Simulation summary

Task: estimate the r²SCAN+rVV10 result for BiSrO₂Br [P2₁/m].
Answer: volume of the conventional unit cell (Z = 2) 226.8 Å³ and volume per atom 22.68 Å³

Q: What does PBE give for SnTiCaSrO₆ [I-4]?
A: The unit cell volume (20 atoms) is 252.0 Å³.